First-principles data

Within r2SCAN, SiPN₃ [Amm2] is found to have a static dielectric constant of 9.
Within r2SCAN+rVV10, K₂TeI₄ [P4/mmm] is found to have a static dielectric constant of 8.